Simulation summary

When Mo2N (P-31m) (on the lattice of V2N) is calculated with HSE, the lowest optical-branch frequency at the BZ center (negative for an imaginary mode) is 146.2 cm^-1.
When orthorhombic BaAuSn (Pmmm, No. 47) is calculated with GGA-PBEsol, the lowest optical-branch frequency at the BZ center (negative for an imaginary mode) is 41.58 cm^-1.
We ran r²SCAN on rhombohedral BaIr2Cu (R3m, No. 160) (biaxially strained by -3.6% in the (0001) plane) and found that its lowest optical-branch frequency at the BZ center (negative for an imaginary mode) is 58.19 cm^-1.
When rhombohedral LaGaO3 (biaxially strained by +1.2% in the (0001) plane) is calculated with r²SCAN, the lowest optical-branch frequency at the BZ center (negative for an imaginary mode) is 59.97 cm^-1, the direction-averaged optical dielectric constant is 4.666, the orientationally averaged refractive index in the long-wavelength limit is 2.160 and the signed birefringence (nε − nω) is -0.060.
When tetragonal InTaO4 (I41/a, No. 88) (in the unit cell of BiTaO4) is calculated with MACE-MPA-0+D3(BJ) (machine-learned potential), the lowest optical-branch frequency at the BZ center (negative for an imaginary mode) is -51.44 cm^-1.
When rhombohedral BeHgZn2S4 (R3m, No. 160) (-1.5% [1-100] uniaxial strain) is calculated with GGA-PBEsol, the lowest optical-branch frequency at the BZ center (negative for an imaginary mode) is 28.59 cm^-1.
We ran vdW-DF3-opt1 on tetragonal ZrIr2Zn (P4/mmm, No. 123) and found that its lowest optical-branch frequency at the BZ center (negative for an imaginary mode) is 116.6 cm^-1.
When monoclinic TlSbF4 (C2, No. 5) (biaxially strained by +1% in the (001) plane) is calculated with GGA-PBEsol (remark: doubtful: it relaxed to a cell whose proportions differ from the given one's by over 8%), the lowest optical-branch frequency at the BZ center (negative for an imaginary mode) is 42.62 cm^-1.
We ran GGA-PBEsol on ZrPt2 (Immm) (on the lattice of NbPt2) and found that its lowest optical-branch frequency at the BZ center (negative for an imaginary mode) is 103.3 cm^-1.
We ran GGA-PBEsol on ZnAl2O4 spinel (Fd-3m, No. 227) (-0.75% [111] uniaxial strain) and found that its lowest optical-branch frequency at the BZ center (negative for an imaginary mode) is 187.9 cm^-1, its direction-averaged optical dielectric constant is 3.479, its orientationally averaged refractive index in the long-wavelength limit is 1.865 and its signed birefringence (nε − nω) is -0.006. In experiments on unstrained ZnAl2O4 (gahnite, Fd-3m), the refractive index is 1.8 (at 589 nm).
We ran PET-MAD-S 1.6 (machine-learned potential) on trigonal Mg3Hg2ZnSe6 (P3m1, No. 156) and found that its lowest optical-branch frequency at the BZ center (negative for an imaginary mode) is 20.12 cm^-1, its lattice thermal conductivity at 300 K, averaged over x, y and z is 1.555 W/m-K, its κL perpendicular to c at 300 K is 2.044 W/m-K, its c-axis lattice thermal conductivity at 300 K is 0.577 W/m-K and its isotropic average of the lattice thermal conductivity tensor at 300 K in the absence of isotopic disorder is 1.597 W/m-K.
We ran GGA-PBEsol on tetragonal Ta2Nb (P4/nmm, No. 129) and found that its lowest optical-branch frequency at the BZ center (negative for an imaginary mode) is 52.54 cm^-1.
We ran GGA-PBEsol on Mg4BiSbN6 (Cm) and found that its lowest optical-branch frequency at the BZ center (negative for an imaginary mode) is 110.4 cm^-1.
When tetragonal Rb2BaPtO4 (I-4m2, No. 119) is calculated with HSE, the lowest optical-branch frequency at the BZ center (negative for an imaginary mode) is -48.30 cm^-1.
We ran r²SCAN on monoclinic AuCdAlS3 (Cm, No. 8) and found that its lowest optical-branch frequency at the BZ center (negative for an imaginary mode) is -49.13 cm^-1.
We ran GGA-PBEsol on tetragonal CdIn2S4 (I-42m, No. 121) (shear strain of +4.5% between the [001] and [100] directions) and found that its lowest optical-branch frequency at the BZ center (negative for an imaginary mode) is 66.65 cm^-1.
We ran r²SCAN on tetragonal Ni3Sn (I4/mmm, No. 139) and found that its lowest optical-branch frequency at the BZ center (negative for an imaginary mode) is 160.1 cm^-1.
When tetragonal YRuZn2 (I4/mmm, No. 139) is calculated with GGA-PBEsol, the lowest optical-branch frequency at the BZ center (negative for an imaginary mode) is 109.9 cm^-1, the phonon-limited basal-plane resistivity at 300 K is 14.32 μΩ·cm, the phonon-limited resistivity along the c axis at 300 K is 18.20 μΩ·cm, the λ is 0.291 and the electron MFP at 300 K is 9.672 nm.
When FrRb2TaO4 (I-42m) (+1% biaxial strain in the (001) plane) is calculated with r2SCAN+D3(BJ)-ATM, the lowest optical-branch frequency at the BZ center (negative for an imaginary mode) is 20.64 cm^-1, the direction-averaged optical dielectric constant is 2.725, the orientationally averaged refractive index in the long-wavelength limit is 1.651 and the signed birefringence (nε − nω) is 0.002.
When orthorhombic In3Al2P4N (Imm2, No. 44) is calculated with r²SCAN, the lowest optical-branch frequency at the BZ center (negative for an imaginary mode) is 56.79 cm^-1.
When MgCdZnS3 (R3m) is calculated with HSE, the lowest optical-branch frequency at the BZ center (negative for an imaginary mode) is 47.77 cm^-1.
When L21 HfAu2In is calculated with vdW-DF2, the lowest optical-branch frequency at the BZ center (negative for an imaginary mode) is 59.68 cm^-1.
We ran PET-MAD-S 1.6 (machine-learned potential) on tetragonal Ir5Pt3 (P4/mmm, No. 123) (external pressure of 7.5 GPa) and found that its lowest optical-branch frequency at the BZ center (negative for an imaginary mode) is 53.92 cm^-1.
When TaPd2Ni (P4/mmm) is calculated with PET-OMat-S (machine-learned potential), the lowest optical-branch frequency at the BZ center (negative for an imaginary mode) is 90.35 cm^-1.
We ran MACE-MPA-0 (machine-learned potential) on CrB-type NiB (shear strain of +2.25% between the [100] and [010] directions) and found that its lowest optical-branch frequency at the BZ center (negative for an imaginary mode) is 195.8 cm^-1.
When tetragonal Mg2CdZnTe4 (P-42m, No. 111) is calculated with SevenNet-0 (machine-learned potential), the lowest optical-branch frequency at the BZ center (negative for an imaginary mode) is 39.21 cm^-1.
We ran HISS on tetragonal Ru6ZnSi (P4/mmm, No. 123) (in the unit cell of Fe6ZnSi) and found that its lowest optical-branch frequency at the BZ center (negative for an imaginary mode) is -69.38 cm^-1.
We ran GGA-PBEsol on LuMoN3 (Cmcm) (on the lattice of BiMoN3) and found that its lowest optical-branch frequency at the BZ center (negative for an imaginary mode) is 66.20 cm^-1.
When tetragonal Cr4Ru (I4/m, No. 87) (biaxially strained by +2% in the (001) plane, cell otherwise fixed) is calculated with PET-OMAD-S (machine-learned potential), the lowest optical-branch frequency at the BZ center (negative for an imaginary mode) is 138.3 cm^-1.
When AgMnO2 (C2/m) is calculated with PET-OMat-S (machine-learned potential) (remark: not the ground state), the lowest optical-branch frequency at the BZ center (negative for an imaginary mode) is 82.17 cm^-1.
When Ca2RhCuGa (Imm2) (at 1.5 GPa) is calculated with GGA-PBEsol, the lowest optical-branch frequency at the BZ center (negative for an imaginary mode) is 103.6 cm^-1.
We ran PET-MAD-S 1.6+D3(BJ) (machine-learned potential) on BaCdH2O2At2 (Cm) and found that its lowest optical-branch frequency at the BZ center (negative for an imaginary mode) is 31.78 cm^-1.